At the DFT (PBEsol) level, BaNiRhP2 (I-4m2, No. 119) shows a bulk modulus B_0 of 83 GPa. According to r2SCAN meta-GGA, Ti2RuPd (P4/mmm, No. 123) has a mean Bader effective charge Q_B of Ti of 1.42 e, a mean Bader effective charge Q_B of Ru of -1.52 e and a mean Bader effective charge Q_B of Pd of -1.32 e. According to HSE06, on the structure from r2SCAN+U, Ca2NiWO6 (P21/c) has a clamped-ion dielectric permittivity ε(∞) of 4.40. According to r2SCAN+rVV10 and r2SCAN, Rb2Se3 (Cmc2_1, No. 36) has a stiffness matrix element C11 of 33.5 GPa, a stiffness matrix element C12 of 14.6 GPa, a stiffness matrix element C13 of 9.7 GPa, a stiffness matrix element C22 of 28.2 GPa, a stiffness matrix element C23 of 11.0 GPa and a stiffness matrix element C33 of 27.0 GPa. According to PET-OMat-S+D3(BJ) (machine-learned potential), C8H28F6N2O4V2 (P-1, No. 2) (under 1 GPa) has a volume per atom of 8.3 Å^3/atom. According to r2SCAN meta-GGA, BaNb7O9 (P4/mmm, No. 123) (T = 300 K) (remark: metallic, and in good metals electrons carry most of the heat; the lattice part leaves out scattering by electrons, so may be too high) has an electron thermal conductivity k_e at 300 K (WF law) of 20 W/(m K), a lattice contribution to the thermal conductivity of 13 W/(m K), a lattice thermal conductivity without isotope scattering of 13 W/(m K), a κ_lat (grain size 100 nm) of 9.4 W/(m K), a lattice component of thermal diffusivity of 5.2 mm²/s, a C_V per unit volume of 2.58 MJ/(m³ K) and a heat-capacity-weighted phonon–phonon linewidth in per cent of frequency of 0.60. At the r2SCAN meta-GGA level, Au4Ge2Bi3 (P-1, No. 2) shows a density of states at the Fermi energy including spin-orbit interaction of 0.42 per eV per atom. At the r2SCAN+rVV10 level, a-Ge46S54 (at.%) (remark: a learned potential made the glass) shows a phonon heat capacity C_v(100 K) in the harmonic approximation of 0.271 J/(g K), a phonon heat capacity C_v(150 K) in the harmonic approximation of 0.353 J/(g K), a phonon heat capacity C_v(200 K) in the harmonic approximation of 0.400 J/(g K), a phonon heat capacity C_v(250 K) in the harmonic approximation of 0.428 J/(g K), a phonon heat capacity C_v(300 K) in the harmonic approximation of 0.445 J/(g K) and a phonon heat capacity C_v(400 K) in the harmonic approximation of 0.464 J/(g K). According to r2SCAN meta-GGA, CuSc5S8 (F-43m, No. 216) has a stiffness matrix element C11 of 106 GPa, a stiffness matrix element C12 of 66.2 GPa and a stiffness matrix element C44 of 34.9 GPa. According to r2SCAN meta-GGA, Ge2ON2 (Imm2, No. 44) has a hole effective mass along the c axis of 0.93 m_0, a hole effective mass along a of 2.3 m_0 and a hole effective mass along [010] of 2.7 m_0. According to r2SCAN meta-GGA, Ni4RhCu4 (I4/mmm) has a magnetic polarization J of 0.34 T and a P(E_F) of -52 %. According to r2SCAN meta-GGA, Zn6Ga2Al (P-1, No. 2) has an electric field gradient V_zz at Ga of -4.44 ×10²¹ V/m², an asymmetry parameter η of the Ga EFG tensor of 0.44, an absolute value of the nuclear quadrupole coupling constant of gallium of 18.4 MHz, a Ga NQR frequency ν_NQR (highest line) of 9.46 MHz, an electric field gradient V_zz at Al of 0.82 ×10²¹ V/m² and an asymmetry parameter η of the Al EFG tensor of 0.94. At the r2SCAN+U level, layered LiCrO2 (R-3m, No. 166) shows a calculated density of 4.33 g/cm³ and a formation energy ΔE_cp relative to the most competing phases of -139 meV per atom. According to r2SCAN meta-GGA, BaYO6I (P312, No. 149) has a lowest ω_opt(Γ) (< 0 if imaginary) of 54.53 cm^-1. At the DFT (PBEsol) level, the full-Heusler MnCo2Al (110) surface (4.0 Å thick film) (remark: doubtful) shows an electron spin polarization in an energy window around E_F of 24.50 %. At the r2SCAN+rVV10 with HSE06 band edges level, H at an interstitial site in Ag2CdGeTe2Se2 (C2, No. 5) shows a charge-state transition level (+1/−1) referenced to the VBM of 0.68 eV and a charge-state transition level (+1/−1) under the CBM of 0.11 eV. At the r2SCAN meta-GGA level, La2Ru2Zn (C2/c, No. 15) shows a formation enthalpy of -0.28 eV per atom. According to r2SCAN meta-GGA, the (001) surface of Ba5Au2In (I4/mcm) (ending in In over 2 Ba) has a vacuum work function of 3.48 eV. According to Boltzmann transport with scattering in proportion to the density of states (r2SCAN's bands fitted to HSE06's, with spin-orbit coupling), BiCuTeSe (R3m) (temperature: 300, bands: hse06, doping: 20) has a Seebeck coefficient α with DOS-proportional scattering at an n-type carrier density of 10²⁰ cm⁻³ and 300 K of 12 μV/K and a thermoelectric power for 10²⁰ holes/cm³ at 300 K in the DOS scattering model of 21 μV/K. At the r2SCAN+SOC level, AgNbS3 (Cmcm, No. 63) (remark: The undoped crystal's own electrons and holes change the coefficient by 10 μV/K or more up to 10¹⁹ per cm³ at 300 K, up to 10²⁰ at 600 K and up to 10²⁰ at 900 K, and the second set's often at heavier doping and lower temperature too. Those values hang on the overlap, and on giving electrons and holes the same relaxation time. r2SCAN can close a real gap. HSE06 gives these bands a gap of 0.29 eV) shows a Seebeck coefficient S_a of the undoped material at 300 K of -7 μV/K, a Seebeck coefficient S_a of the undoped material at 600 K of -8 μV/K, a Seebeck coefficient S_a of the undoped material at 900 K of -13 μV/K, an intrinsic S_bb(300 K) of -25 μV/K, an intrinsic S_bb(600 K) of -22 μV/K and an intrinsic S_bb(900 K) of -12 μV/K. According to r2SCAN with HSE06 band edges, a Bi interstitial in YBi(PO4)2 (I-4m2, No. 119) (remark: further charges may be stable) has an unpaired electron number in the q = -3 state of 0.00. In experiments on LaAlO3 (R-3c), the formation enthalpy is -3588 kJ/mol for La2Al2O6 (298 K). According to DFT (PBEsol), rhombohedral LaAlO3 (R-3c, No. 167) has a formation enthalpy of -3.40 eV per atom. According to r2SCAN meta-GGA, Y2Mo4O15 (P2_1/c, No. 14) (T = 300 K) has a percentage ratio of third-order to harmonic forces under classical thermal sampling of 14. At the r2SCAN meta-GGA level, the Nd3Ni2Sn7 (151) surface (Cmmm, No. 65) (terminated by Ni over NdSn3) shows an outward shift δz of outer Ni atoms with respect to mid-slab of -0.65 Å.